Electrons as charge carriers in BaAl$_{2}$Si$_{2}$ (space group I4/mmm) was studied in r²SCAN+SOC (remark: The undoped crystal's own electrons and holes change the coefficient by 10 μV/K or more up to 10²¹ per cm³ at 300 K, up to 10²¹ at 600 K and up to 10²¹ at 900 K, and the second set's often at heavier doping and lower temperature too. Those values, of which some even have their sign reversed, hang on the overlap, and on giving electrons and holes the same relaxation time. r2SCAN can close a real gap. HSE06 gives these bands no gap), where its 900 K Seebeck coefficient when doped to 1e+18 carriers per cubic centimeter equals 3 μV K⁻¹, its 900 K Seebeck coefficient when doped to 1e+19 carriers per cubic centimeter equals 3 μV K⁻¹, its 900 K Seebeck coefficient when doped to 1e+20 carriers per cubic centimeter equals 3 μV K⁻¹ and its 900 K Seebeck coefficient when doped to 1e+21 carriers per cubic centimeter equals -2 μV K⁻¹.

Within r²SCAN+SOC, electrons as charge carriers in Sr(IO$_{3}$)$_{2}$·H$_{2}$O (space group C2/c) is found to have a 900 K Seebeck coefficient when doped to 1e+18 carriers per cubic centimeter of -729 μV K⁻¹, a 900 K Seebeck coefficient when doped to 1e+19 carriers per cubic centimeter of -531 μV K⁻¹, a 900 K Seebeck coefficient when doped to 1e+20 carriers per cubic centimeter of -334 μV K⁻¹ and a 900 K Seebeck coefficient when doped to 1e+21 carriers per cubic centimeter of -144 μV K⁻¹.